PET-OMat-S (machine-learned potential) predicts that ordered Ta0.5Nb0.5W in P4mm has a cell volume V (4 atoms) of 68.47 Å³.

PBEsol gives CeO2 in I41/amd a volume of the unit cell of 214.3 Å³, a number of formula units Z of 4 and a volume per atom of 17.86 Å³.

r2SCAN+rVV10 predicts that GaAl3As2PSb in Cm has a conventional cell volume of 376.7 Å³, a number of formula units Z of 2 and a volume per atom of 23.54 Å³.

r2SCAN+rVV10 predicts that WOSBr6 in P1 has a conventional cell volume of 244.6 Å³, a number of formula units Z of 1 and a volume per atom of 27.18 Å³.

PBEsol gives TiSe2 in Fd-3m a volume of the conventional unit cell of 1014 Å³, a number of atoms in the cell of 48 and a volume per atom of 21.12 Å³.

r2SCAN predicts that Cs2NaTmO3 in C2/m has a unit cell volume (Z = 4) of 616.0 Å³.

r2SCAN predicts that CaRhAs in P213 has a unit cell volume of 257.6 Å³, a number of formula units Z of 4 and a volume per atom of 21.47 Å³.

LDA gives ZrCl3 in P63/mcm a unit cell volume of 190.8 Å³ and a number of formula units Z of 2.

PET-MAD-S 1.6+D3(BJ) (machine-learned potential) gives BaLuLiS2Te in Cmcm a unit cell volume of 633.9 Å³ and a number of atoms in the cell of 24.

PBE predicts that AlBN2 in P3m1 has a volume of the conventional unit cell (8 atoms) of 66.55 Å³.

PBEsol predicts that HgGeO3 in R32 has a volume of the unit cell (hexagonal axes, 30 atoms) of 352.6 Å³.

PET-OMAD-S (machine-learned potential) gives ordered Zr0.5Ti0.5Si in P-6m2 a unit cell volume of 69.93 Å³ and a number of atoms in the cell of 4.

r2SCAN+rVV10 predicts that Cd2SnSiAs4 in I-4 has a cell volume of 412.2 Å³, a number of atoms in the cell of 16 and a volume per atom of 25.76 Å³.

WC gives hcp Sc in P63/mmc a unit cell volume of 47.20 Å³, a number of atoms in the cell of 2 and a volume per atom of 23.60 Å³.

r2SCAN+D4 predicts that In4AlSb3P2 in Cm has a unit cell volume (20 atoms) of 591.6 Å³.

PET-MAD-S 1.6 (machine-learned potential) predicts that Bi2Cl5F in I4/mmm has a volume of the unit cell of 577.1 Å³, a number of formula units Z of 2 and a volume per atom of 36.07 Å³.

r2SCAN gives ordered Mg0.6Zn0.4O in I4/mmm a unit cell volume of 242.0 Å³, a number of atoms in the cell of 20 and a volume per atom of 12.10 Å³.

r2SCAN gives Na2ZnSnO4 in Pc a unit cell volume (16 atoms) of 231.7 Å³.

GFN1-xTB (tight binding) gives In4NP3 in Cm a unit-cell volume of 386.6 Å³ and a number of formula units Z of 2.

r2SCAN predicts that Ti2TaPd3Si2Ge in Pm has a unit-cell volume (Z = 1) of 135.9 Å³ and a volume per atom of 15.09 Å³.

PET-MAD-S 1.6 (machine-learned potential) predicts that InAl2PSb2 in P3m1 has a unit cell volume of 168.1 Å³, a number of atoms in the cell of 6 and a volume per atom of 28.02 Å³.

r2SCAN gives CdSSe2 in C2/m a cell volume (Z = 2) of 185.0 Å³.

LDA predicts that Cs2AgBiF6 in Fm-3m has a cell volume of 757.0 Å³, a number of atoms in the cell of 40 and a volume per atom of 18.93 Å³.

r2SCAN predicts that Cs3RbBi4H4 in P1 has a cell volume V of 439.0 Å³, a number of atoms in the cell of 12 and a volume per atom of 36.58 Å³.

EAM (force field) gives AuAg in P-6m2 a unit cell volume (Z = 1) of 33.69 Å³ and a volume per atom of 16.85 Å³.

PBEsol gives zinc blende ZnS in F-43m a unit-cell volume of 155.1 Å³, a number of atoms in the cell of 8 and a volume per atom of 19.38 Å³.

PW91 gives ordered Ta0.5Nb0.5P in Imm2 a conventional cell volume of 127.8 Å³ and a number of atoms in the cell of 8.

r2SCAN predicts that HfCrB4 in Pbam has a cell volume of 213.4 Å³, a number of atoms in the cell of 24 and a volume per atom of 8.890 Å³.

PBE gives Hf2GeSi3N8 in Pm a unit cell volume of 179.2 Å³ and a number of formula units Z of 1.

r2SCAN gives SrPt2S3 in P41212 a cell volume V of 554.9 Å³, a number of atoms in the cell of 24 and a volume per atom of 23.12 Å³.

r2SCAN+rVV10 predicts that Cm2BrCl5 in Pm has a cell volume V (8 atoms) of 202.2 Å³.

r2SCAN gives PrPtSi in I41md a unit cell volume of 260.0 Å³ and a number of atoms in the cell of 12.